SrCr₅S₈ [Cm, #8] by HSE06 → theoretical energy band gap 0.11 eV
ZrAl₂ (zirconium dialuminide) [Cmmm, #65] by r2SCAN → net spin moment 0.00 μ_B/atom